Compound; Symmetry; Method; Nearest neighbours (V–Fe) [Å]; Nearest neighbours (V–V) [Å]; Nearest neighbours (Fe–Co) [Å]; Nearest neighbours (Zr–Co) [Å]
orthorhombic CoFeV2Zr2; Amm2, no. 38; r²SCAN; 2.43; 2.49; 2.51; 2.84